Ti4Nb4Ir (No. 139)
functional: DFT-r2SCAN
unscreened plasma energy of free electrons: 3.86 eV
least unscreened plasma energy over polarisations: 2.97 eV
lowest plasmon: 10.68 eV
plasmonic quality −ε1/ε2 at 633 nm: 0.23
sunlight absorbed by an opaque piece: 35 %
daylight through a 10 nm film: 18 %

BaPdIn (No. 12)
functional: DFT-r2SCAN
unscreened plasma energy of free electrons: 3.41 eV
least unscreened plasma energy over polarisations: 1.98 eV
lowest plasmon: 9.37 eV
plasmonic quality −ε1/ε2 at 633 nm: 0.47
sunlight absorbed by an opaque piece: 42 %
daylight through a 10 nm film: 39 %

LaY3Al4 (P4/mmm)
functional: DFT-r2SCAN
unscreened plasma energy of free electrons: 3.50 eV
lowest plasmon: 13.14 eV
plasmonic quality −ε1/ε2 at 633 nm: 0.09
sunlight absorbed by an opaque piece: 40 %
daylight through a 10 nm film: 16 %
width of hyperbolic range: 0.00 eV

NdGa2 (P6/mmm)
functional: DFT-r2SCAN
unscreened plasma energy of free electrons: 4.49 eV
least unscreened plasma energy over polarisations: 4.01 eV
lowest plasmon: 13.65 eV
sunlight absorbed by an opaque piece: 51 %
daylight through a 10 nm film: 26 %
width of hyperbolic range: 0.00 eV

SrCu2GaAl (No. 44)
functional: DFT-r2SCAN
unscreened plasma energy of free electrons: 5.23 eV
least unscreened plasma energy over polarisations: 4.93 eV
lowest plasmon: 12.65 eV
plasmonic quality −ε1/ε2 at 633 nm: 0.37
sunlight absorbed by an opaque piece: 35 %
daylight through a 10 nm film: 25 %

Zr3AgGa3 (No. 12)
functional: DFT-r2SCAN
unscreened plasma energy of free electrons: 2.53 eV
least unscreened plasma energy over polarisations: 2.23 eV
lowest plasmon: 15.24 eV
plasmonic quality −ε1/ε2 at 633 nm: 0.03
sunlight absorbed by an opaque piece: 47 %
daylight through a 10 nm film: 32 %

Y3Pt7Si4 (C2/m)
functional: DFT-r2SCAN
unscreened plasma energy of free electrons: 2.90 eV
least unscreened plasma energy over polarisations: 2.36 eV
lowest plasmon: 17.48 eV
sunlight absorbed by an opaque piece: 48 %
daylight through a 10 nm film: 28 %
width of hyperbolic range: 0.00 eV

CuMo6Se6 (No. 12)
functional: r2SCAN+rVV10
unscreened plasma energy of free electrons: 1.41 eV
least unscreened plasma energy over polarisations: 0.68 eV
lowest plasmon: 21.22 eV
sunlight absorbed by an opaque piece: 59 %
daylight through a 10 nm film: 27 %
width of hyperbolic range: 0.00 eV

CaPd2In2 (P21/m)
functional: DFT-r2SCAN
unscreened plasma energy of free electrons: 4.79 eV
least unscreened plasma energy over polarisations: 3.65 eV
lowest plasmon: 11.12 eV
plasmonic quality −ε1/ε2 at 633 nm: 0.54
sunlight absorbed by an opaque piece: 38 %
daylight through a 10 nm film: 38 %

CuAu4Si (P4/mmm)
functional: DFT-r2SCAN
unscreened plasma energy of free electrons: 7.51 eV
least unscreened plasma energy over polarisations: 6.98 eV
plasmonic quality −ε1/ε2 at 633 nm: 1.9
sunlight absorbed by an opaque piece: 20 %
daylight through a 10 nm film: 36 %
width of hyperbolic range: 0.00 eV

Ca2Cu4In3 (No. 64)
functional: DFT-r2SCAN
unscreened plasma energy of free electrons: 4.52 eV
least unscreened plasma energy over polarisations: 4.34 eV
lowest plasmon: 11.68 eV
plasmonic quality −ε1/ε2 at 633 nm: 1.0
sunlight absorbed by an opaque piece: 29 %
daylight through a 10 nm film: 33 %

Ni2CuZn (No. 8)
functional: DFT-r2SCAN
unscreened plasma energy of free electrons: 5.30 eV
least unscreened plasma energy over polarisations: 5.17 eV
lowest plasmon: 11.21 eV
plasmonic quality −ε1/ε2 at 633 nm: 0.37
sunlight absorbed by an opaque piece: 35 %
daylight through a 10 nm film: 26 %

La2Ag4Ga3Al (No. 115)
functional: DFT-r2SCAN
unscreened plasma energy of free electrons: 4.91 eV
least unscreened plasma energy over polarisations: 4.54 eV
lowest plasmon: 11.88 eV
plasmonic quality −ε1/ε2 at 633 nm: 0.50
sunlight absorbed by an opaque piece: 37 %
daylight through a 10 nm film: 33 %

Ca2Pt6As (C2/m)
functional: DFT-r2SCAN
unscreened plasma energy of free electrons: 4.01 eV
least unscreened plasma energy over polarisations: 3.48 eV
lowest plasmon: 12.18 eV
plasmonic quality −ε1/ε2 at 633 nm: 0.37
sunlight absorbed by an opaque piece: 39 %
daylight through a 10 nm film: 27 %

Mg2CuGe2 (No. 12)
functional: DFT-r2SCAN
unscreened plasma energy of free electrons: 4.83 eV
least unscreened plasma energy over polarisations: 3.95 eV
lowest plasmon: 15.26 eV
sunlight absorbed by an opaque piece: 45 %
daylight through a 10 nm film: 18 %
width of hyperbolic range: 0.04 eV

Sc3Ir2Si4 (No. 12)
functional: DFT-r2SCAN
unscreened plasma energy of free electrons: 2.90 eV
least unscreened plasma energy over polarisations: 2.02 eV
lowest plasmon: 18.35 eV
sunlight absorbed by an opaque piece: 48 %
daylight through a 10 nm film: 26 %
width of hyperbolic range: 0.00 eV

HfFeAl (No. 74)
functional: DFT-r2SCAN
unscreened plasma energy of free electrons: 3.93 eV
least unscreened plasma energy over polarisations: 3.11 eV
lowest plasmon: 18.23 eV
plasmonic quality −ε1/ε2 at 633 nm: 0.04
sunlight absorbed by an opaque piece: 42 %
daylight through a 10 nm film: 25 %

HfPdPtAl (No. 216)
functional: DFT-r2SCAN
unscreened plasma energy of free electrons: 4.99 eV
lowest plasmon: 13.88 eV
plasmonic quality −ε1/ε2 at 633 nm: 0.38
sunlight absorbed by an opaque piece: 43 %
daylight through a 10 nm film: 46 %
mean interband ε2 from 800 to 2500 nm: 33

Ce4Rh12Si (No. 229)
functional: DFT-r2SCAN
unscreened plasma energy of free electrons: 3.70 eV
lowest plasmon: 11.57 eV
sunlight absorbed by an opaque piece: 41 %
daylight through a 10 nm film: 19 %
mean interband ε2 from 800 to 2500 nm: 41

BaMg2PdZn (No. 123)
functional: DFT-r2SCAN
unscreened plasma energy of free electrons: 3.75 eV
least unscreened plasma energy over polarisations: 3.66 eV
lowest plasmon: 9.74 eV
sunlight absorbed by an opaque piece: 51 %
daylight through a 10 nm film: 31 %
width of hyperbolic range: 0.00 eV

NiZnGa4 (P4/mcc)
functional: DFT-r2SCAN
unscreened plasma energy of free electrons: 7.60 eV
least unscreened plasma energy over polarisations: 7.50 eV
lowest plasmon: 14.98 eV
plasmonic quality −ε1/ε2 at 633 nm: 0.68
sunlight absorbed by an opaque piece: 23 %
daylight through a 10 nm film: 13 %

La3PtAl3Ge2 (No. 189)
functional: DFT-r2SCAN
unscreened plasma energy of free electrons: 2.71 eV
least unscreened plasma energy over polarisations: 2.61 eV
lowest plasmon: 13.89 eV
sunlight absorbed by an opaque piece: 48 %
daylight through a 10 nm film: 19 %
width of hyperbolic range: 0.00 eV

ReIr2 (Cmcm)
functional: DFT-r2SCAN
unscreened plasma energy of free electrons: 5.97 eV
least unscreened plasma energy over polarisations: 4.02 eV
sunlight absorbed by an opaque piece: 35 %
daylight through a 10 nm film: 11 %
width of hyperbolic range: 0.00 eV
mean interband ε2 from 800 to 2500 nm: 47

Ti10NiSnSb4 (No. 97)
functional: DFT-r2SCAN
unscreened plasma energy of free electrons: 1.94 eV
least unscreened plasma energy over polarisations: 1.36 eV
lowest plasmon: 17.63 eV
sunlight absorbed by an opaque piece: 46 %
daylight through a 10 nm film: 33 %
width of hyperbolic range: 0.00 eV